Q: What does HSE06 hybrid DFT give for TaIr5 [C2/m]?
A: The near-Fermi-level density of states (DOS, window half-width ≈ 0.4 eV) is 0.597 states/eV per atom.

Task: estimate the r²SCAN+SOC result for CaLaTeSe [P4mm] (4 + 4 superlattice).
Answer: near-Fermi-level density of states (DOS, window half-width ≈ 0.4 eV) 0.402 states/eV per atom

Task: estimate the optB86b-vdW result for Au2CuTa3Zn6 [Cmmm].
Answer: near-Fermi-level density of states (DOS, window half-width ≈ 0.4 eV) 0.376 states/eV per atom

Q: What does DFT (PBEsol) give for AlCo8Fe4Si3 [Pm-3m] (-1.5% biaxial strain in the (001) plane)?
A: The near-Fermi-level density of states (DOS, window half-width ≈ 0.4 eV) is 0.954 states/eV per atom, the spin polarisation of the electronic states near the Fermi level is -61.20 %, the maximum spin magnetic moment on a single atom is 2.704 Bohr magnetons, the E_strain is 3.546 meV atom⁻¹ and the average in-plane normal stress (+ tensile, − compressive) is -2.949 GPa.

Q: What does mBEEF give for Fe3NiPd2Pt2 [I4mm] (1 + 1 superlattice)?
A: The near-Fermi-level density of states (DOS, window half-width ≈ 0.4 eV) is 0.621 states/eV per atom, the spin polarisation of the electronic states near the Fermi level is -54.21 % and the maximum spin magnetic moment on a single atom is 3.398 Bohr magnetons.

Task: estimate the OFR2 result for As3B2GaInSb [P1].
Answer: near-Fermi-level density of states (DOS, window half-width ≈ 0.4 eV) 0.109 states/eV per atom

Q: What does r2SCAN meta-GGA give for Ti2NbMoS8 [Pmm2] (+2% uniaxial strain along [100])?
A: The near-Fermi-level density of states (DOS, window half-width ≈ 0.4 eV) is 0.387 states/eV per atom.

Q: What does BEEF-vdW give for Pt5Cu3 [R-3m]?
A: The near-Fermi-level density of states (DOS, window half-width ≈ 0.4 eV) is 0.784 states/eV per atom.

Q: What does HISS give for Pt2Se3Te [P2/m]?
A: The near-Fermi-level density of states (DOS, window half-width ≈ 0.4 eV) is 0.158 states/eV per atom.

Q: What does DFT (PBEsol) give for La2Ni3RhGe4 [C222]?
A: The near-Fermi-level density of states (DOS, window half-width ≈ 0.4 eV) is 0.619 states/eV per atom.

Task: estimate the HSE06 hybrid DFT result for Br substituting for C in V2AlC MAX phase [P63/mmc] (1 in 8).
Answer: near-Fermi-level density of states (DOS, window half-width ≈ 0.4 eV) 0.441 states/eV per atom

Task: estimate the DFT-LDA result for CoRuTa2 [P4/mmm].
Answer: near-Fermi-level density of states (DOS, window half-width ≈ 0.4 eV) 1.067 states/eV per atom and maximum spin magnetic moment on a single atom 0.881 Bohr magnetons

Q: What does MS-B86bl give for HfSb2 [P4/nmm]?
A: The near-Fermi-level density of states (DOS, window half-width ≈ 0.4 eV) is 0.350 states/eV per atom.

Task: estimate the SG4 result for S substituting for Te (site 1 of 3) in Pt3PdTe8 [C2/m] (1 in 24).
Answer: near-Fermi-level density of states (DOS, window half-width ≈ 0.4 eV) 0.414 states/eV per atom

Q: What does MVS give for neutral In on the Pt site (In_Pt) in In3Pt2Y2 [C2/m] (28-atom cell)?
A: The near-Fermi-level density of states (DOS, window half-width ≈ 0.4 eV) is 0.522 states/eV per atom.

Q: What does DFT-LDA give for AuIn4Ni3Sr4 [Pm]?
A: The near-Fermi-level density of states (DOS, window half-width ≈ 0.4 eV) is 0.637 states/eV per atom.

Task: estimate the DFT-LDA result for RhSn2 [Pnma] (+1.8% shear strain between [001] and [100]).
Answer: near-Fermi-level density of states (DOS, window half-width ≈ 0.4 eV) 0.482 states/eV per atom

Task: estimate the DFT (PBEsol) result for BiInMg2 [P4/mmm].
Answer: near-Fermi-level density of states (DOS, window half-width ≈ 0.4 eV) 0.373 states/eV per atom

Q: What does DFT (PBEsol) give for CoFe4MnNi2Pt4 [P4mm] (1 + 1 superlattice)?
A: The near-Fermi-level density of states (DOS, window half-width ≈ 0.4 eV) is 0.976 states/eV per atom, the spin polarisation of the electronic states near the Fermi level is -39.82 % and the maximum spin magnetic moment on a single atom is 3.319 Bohr magnetons.

Task: estimate the DFT-LDA result for Co2ZnSn4 [R-3m].
Answer: near-Fermi-level density of states (DOS, window half-width ≈ 0.4 eV) 0.578 states/eV per atom

Q: What does DFT-LDA give for the neutral C interstitial (C_i) in CaP2Ru2 [I4/mmm] (25-atom cell)?
A: The near-Fermi-level density of states (DOS, window half-width ≈ 0.4 eV) is 0.348 states/eV per atom.

Q: What does r²SCAN+SOC give for Pd substituting for Pt (site 2 of 4) in Pt9Zn2Sn [P4/mmm] (1 in 18)?
A: The near-Fermi-level density of states (DOS, window half-width ≈ 0.4 eV) is 0.689 states/eV per atom.

Q: What does r2SCAN meta-GGA give for Co substituting for Ni (next to 2 In, 8 Ni and 2 Sn) in Ni6InSn [P4/mmm] (1 in 24)?
A: The near-Fermi-level density of states (DOS, window half-width ≈ 0.4 eV) is 0.721 states/eV per atom, the spin polarisation of the electronic states near the Fermi level is -40.94 %, the net magnetic moment of the simulation cell (spin only) is 5.908 Bohr magnetons and the maximum spin magnetic moment on a single atom is 1.847 Bohr magnetons.

Task: estimate the r2SCAN meta-GGA result for Sn replacing Ga (Sn_Ga) in Co2GaZr5 [I4/mcm] (1 in 4).
Answer: near-Fermi-level density of states (DOS, window half-width ≈ 0.4 eV) 1.023 states/eV per atom

Task: estimate the DFT (PBEsol) result for C6NbTa4Ti [C2/m].
Answer: near-Fermi-level density of states (DOS, window half-width ≈ 0.4 eV) 0.313 states/eV per atom, isotropic shear modulus μ (Hill approximation) 226.1 GPa, E_VRH 551.4 GPa, Γ-point frequency of the computational cell's topmost phonon branch 702.3 cm-1, TiTa2C3–NbTa2C3 mixing energy (Immm endmembers as reference) -3.125 meV atom⁻¹ and Voigt-Reuss-Hill Poisson ratio ν_VRH 0.219

Task: estimate the DFT (PBEsol) result for Hf replacing Ti (Hf_Ti) in GaPtTi [P63/mmc] (1 in 12).
Answer: near-Fermi-level density of states (DOS, window half-width ≈ 0.4 eV) 0.635 states/eV per atom

Task: estimate the DFT (PBEsol) result for NiO6Sr2Ta [I4/m].
Answer: near-Fermi-level density of states (DOS, window half-width ≈ 0.4 eV) 0.182 states/eV per atom, spin polarisation of the electronic states near the Fermi level 79.41 % and maximum spin magnetic moment on a single atom 0.813 Bohr magnetons

Task: estimate the r2SCAN meta-GGA result for neutral La on the Ca site (La_Ca) in CaLa3Te4 [P63/mmc] (64-atom cell).
Answer: near-Fermi-level density of states (DOS, window half-width ≈ 0.4 eV) 0.617 states/eV per atom

Task: estimate the vdW-DF result for Hf3Nb5Ru4 [I4/mmm].
Answer: near-Fermi-level density of states (DOS, window half-width ≈ 0.4 eV) 0.830 states/eV per atom

Task: estimate the rev-vdW-DF2 result for ReMo2PtSe8 [P2/m].
Answer: near-Fermi-level density of states (DOS, window half-width ≈ 0.4 eV) 0.686 states/eV per atom

Task: estimate the DFT (PBEsol) result for neutral Ru on the Ta site (Ru_Ta) in PdPtRuTa [Pmmm] (32-atom cell).
Answer: near-Fermi-level density of states (DOS, window half-width ≈ 0.4 eV) 0.800 states/eV per atom

Task: estimate the r2SCAN meta-GGA result for L12 CrNi3.
Answer: near-Fermi-level density of states (DOS, window half-width ≈ 0.4 eV) 1.155 states/eV per atom, spin polarisation of the electronic states near the Fermi level 65.40 % and maximum spin magnetic moment on a single atom 2.659 Bohr magnetons